Calculated properties

| formula | symmetry | functional | result |
|---|---|---|---|
| Hf1 Mo1 Se3 Te1 | P3m1 | r²SCAN+rVV10 | cell volume (6 atoms) 143.8 Å³ |
| ilmenite NaBiO3 | R-3 | DFT (r2SCAN) | cell volume V (hexagonal axes) 429.6 Å³; number of formula units Z 6 |
| Al3 Ni1 Pt2 | Fmmm | DFT (r2SCAN) | unit cell volume 790.5 Å³; number of formula units Z 8; volume per atom 16.47 Å³ |
| Pd2 Y1 Zn1 | R-3m | DFT (r2SCAN) | volume of the conventional unit cell (hexagonal axes) 223.4 Å³; number of formula units Z 3 |